Computed values

trigonal SbTeAt (space group P3m1) | r²SCAN+rVV10 | formation energy relative to the convex hull: 0.0 meV per atom | mass density: 6.80 g/cm^3 | spin-orbit-corrected formation energy per atom: -0.160 eV per atom
LaTa4Ge2 (space group Cmmm) | r²SCAN | Re(ε) at 633 nm: 2.3 | imaginary dielectric function ε<sub>2</sub>(633 nm): 19
MgZn2-type TiZn<sub>2</sub> | r²SCAN | K<sub>0</sub>: 118 GPa
monoclinic Ag<sub>2</sub>ZnSiS<sub>4</sub> (space group Pc), Sr substitutional on Ag (SrAg), crystallographic site 2a located at 0, 0.15, 0 | HSE06 (remark: further charges may be stable) | (+/0) CTL above the VBM: 2.91 eV | (+/0) CTL below the CBM: 0.04 eV
YInGa2N4 (space group I-4), -2.4% biaxial strain in the (001) plane | PBEsol (remark: without LO-TO splitting) | maximum zone-center phonon frequency (no LO-TO splitting): 635 cm⁻¹
amorphous Si47H29N18C6 at 2.487 g/cm³ | r²SCAN+rVV10 (remark: a learned potential made the glass; this method failed its lab check; its conductivities tend to be low) | harmonic Allen-Feldman heat conductivity at 300 K: 0.789 W m-1 K-1 | α(300 K): 0.391 mm²/s
SrCa5 (space group Pmmn) | r²SCAN | K<sub>0</sub>: 17 GPa
monoclinic AgAuO<sub>2</sub> (silver gold oxide) (space group P2<sub>1</sub>/c), Ni substitutional on Ag (NiAg), in equilibrium with the host's decomposition products | r²SCAN with HSE06 band edges | formation energy (E<sub>F</sub> = E<sub>g</sub>/2): 2.30 eV
trigonal Cr-Fe compound CrFe<sub>2</sub> (space group P-3m1) | r²SCAN | elastic constant C<sub>11</sub>: 338 GPa | elastic constant C<sub>12</sub>: 115 GPa | elastic constant C<sub>13</sub>: 112 GPa | elastic constant C<sub>33</sub>: 369 GPa | elastic constant C<sub>44</sub>: 82.8 GPa | elastic constant C<sub>14</sub>: -21.7 GPa
triclinic MgTi<sub>3</sub>V<sub>5</sub>O<sub>16</sub> (magnesium titanium vanadium oxide) (space group P1) | r²SCAN+U | formation energy relative to the convex hull: 80 meV per atom | mass density: 4.13 g/cm^3
P2<sub>1</sub>/c Ca<sub>3</sub>WO<sub>6</sub> (001)/Cmc2<sub>1</sub> SrBi<sub>2</sub>Ta<sub>2</sub>O<sub>9</sub> (100) heterointerface | r²SCAN+rVV10 with HSE06 band edges | E<sub>v</sub>(Ca<sub>3</sub>WO<sub>6</sub>) - E<sub>v</sub>(SrBi<sub>2</sub>Ta<sub>2</sub>O<sub>9</sub>): -0.15 eV | E<sub>c</sub>(Ca<sub>3</sub>WO<sub>6</sub>) - E<sub>c</sub>(SrBi<sub>2</sub>Ta<sub>2</sub>O<sub>9</sub>): 0.73 eV
IrPtGa2 (space group P4/mmm) | r²SCAN | optical absorption per unit volume of a small spherical particle in water between 400 and 700 nm: 17 μm²/μm³ | optical absorption per unit volume of a small spherical particle in water between 700 and 1350 nm: 6.0 μm²/μm³
NaAlSe2 (space group I4/mcm) | r²SCAN | mean Na Bader volume: 10.3 Å3 | mean Al Bader volume: 6.1 Å3 | mean Se Bader volume: 38.0 Å3
hafnium zirconate (HfZrO<sub>4</sub>) (space group Pc), Si substitutional on Hf neighboring a W substitutional on Hf (SiHf–WHf), ordered alloy | PBE0 | (3+/2+) CTL above the VBM: 1.01 eV | (2+/+) CTL above the VBM: 3.65 eV | (+/0) CTL above the VBM: 4.24 eV | (0/-) CTL above the VBM: 4.81 eV
tetragonal Au-Cu compound Au<sub>7</sub>Cu (space group I4/mmm) | EAM (force field) | V/N: 16 Å3/atom
Nb2Cr4Si5 (space group Ibam) | r²SCAN | largest sphere-integrated spin magnetisation: 1.73 Bohr magnetons | altermagnetic stabilisation energy, min E<sub>other</sub> − min E<sub>AM</sub>: -25 meV per magnetic atom
wurtzite cadmium(II) sulfide (space group P6<sub>3</sub>mc), Ag substitutional on Cd (AgCd), defect formation energy minimized over growth conditions | r²SCAN+rVV10 with HSE06 band edges (remark: further charges may be stable) | formation energy (E<sub>F</sub> = E<sub>g</sub>/2): 0.68 eV
monoclinic Mg-Ir-Ga compound Mg<sub>3</sub>IrGa<sub>3</sub> (space group C2/m) | r²SCAN | n(Ir 5d) per atom summed over filled states: 8.4 | occupied Ir 5d band center relative to the Fermi level: -2.66 eV | n(Ga 4s) per atom summed over filled states: 1.4 | occupied Ga 4s band center relative to the Fermi level: -6.47 eV | n(Ga 4p) per atom summed over filled states: 2.7 | occupied Ga 4p band center relative to the Fermi level: -3.02 eV
hexagonal Hf-Ni-Rh-Al compound Hf<sub>3</sub>NiRh<sub>2</sub>Al<sub>3</sub> (space group P-62m) | r²SCAN | mean Hf Bader volume: 13.8 Å3 | mean Ni Bader volume: 24.4 Å3 | mean Rh Bader volume: 25.4 Å3 | mean Al Bader volume: 10.1 Å3
alpha-zinc metaphosphate | r²SCAN | K<sub>0</sub>: 86 GPa
hexagonal NaY<sub>3</sub>SiS<sub>7</sub> (space group P6<sub>3</sub>) | r²SCAN | maximum longitudinal piezoelectric coefficient e<sub>33</sub>*: 1.98 C m⁻² | longitudinal piezoelectric d constant maximised over direction: 56.2 pC/N | maximum shear piezoelectric coefficient d: 60.8 pC/N | hydrostatic piezoelectric strain coefficient (magnitude): 13.3 pC/N | largest longitudinal piezoelectric voltage constant: 196 mV m/N | maximum thickness-mode electromechanical coupling coefficient k_t²: 23.5 %
rhombohedral Sr-Rh-Cu-Ga compound SrRhCu<sub>2</sub>Ga<sub>4</sub> (space group R-3m) | r²SCAN | avg. Bader charge (Sr): 1.37 e | avg. Bader charge (Rh): -0.80 e | avg. Bader charge (Cu): -0.27 e | avg. Bader charge (Ga): -0.01 e
Y2Pt3Si (space group Pmc21), no spin | r²SCAN | mass density: 11.59 g/cm^3 | cohesive energy E<sub>c</sub>: 6.27 eV per atom | density of states at the Fermi level: 0.454 per eV per atom
orthorhombic barium titanium oxide (BaTiO<sub>3</sub>) (space group C222<sub>1</sub>), (010)-oriented surface, terminated by 2 O over Ba<sub>2</sub>Ti<sub>2</sub>O<sub>2</sub>, from the bulk band edges | r²SCAN | CBM depth below vacuum: 2.4 eV [experiment: BaTiO3 (P4mm): surface electron affinity 3.82 eV]
monoclinic Ca<sub>2</sub>HfZrO<sub>6</sub> (calcium hafnium zirconium oxide) (space group P2<sub>1</sub>/c) | r²SCAN | RMS atomic displacement (Zr, a axis, 298 K): 0.059 angstrom | rms displacement u<sub>rms</sub> of Zr along [010] at T = 298 K: 0.057 angstrom | √⟨u_c²⟩ of Zr at 298 K: 0.059 angstrom | RMS atomic displacement (O, a axis, 298 K): 0.081 angstrom | rms displacement u<sub>rms</sub> of O along [010] at T = 298 K: 0.082 angstrom | √⟨u_c²⟩ of O at 298 K: 0.085 angstrom
orthorhombic Zr-Sn-Pt compound Zr<sub>2</sub>SnPt (space group Amm2), superlattice period 1 + 1 | HSE06 | calculated energy gap: 0.0 eV
monoclinic Ba-Zn compound BaZn<sub>2</sub> (space group C2/c) | r²SCAN | high-energy cut-off of the phonon spectrum: 17 meV
Sr3Co(CN)3 (space group P63/m), Si on N's site | HSE06 (remark: further charges may be stable) | (0/-) CTL above the VBM: 0.71 eV | (0/-) CTL below the CBM: 0.97 eV
half-Heusler NiZnSb, Cl at an interstitial site (Cl<sub>i</sub>) | r²SCAN (remark: with the framework broken) | binding energy of an extra chlorine atom to the host lattice: -2.67 eV
hexagonal Mo-Cr-Ir compound MoCrIr<sub>6</sub> (space group P-6m2) | r²SCAN | R(450 nm): 65 % | R(550 nm): 63 % | R(633 nm): 60 % | R(650 nm): 60 %
tetragonal Ba<sub>3</sub>Cu<sub>2</sub>Sc<sub>2</sub>O<sub>5</sub>S<sub>2</sub> (space group I4/mmm) | r²SCAN | frequency ω of the strongest infrared-active mode: 301 cm⁻¹ | integrated IR intensity (strongest peak): 4095 km/mol | sum of IR intensities: 11398 km/mol | ω<sub>LO</sub>,max: 770 cm⁻¹
CsCl-type caesium chloride, Cl diffusion via vacancies, q = +1 | CCSD(T) embedded in RPA+ (remark: not checked against measurements) | activation energy for one nearest-neighbor hop (4.14 Å): 0.33 eV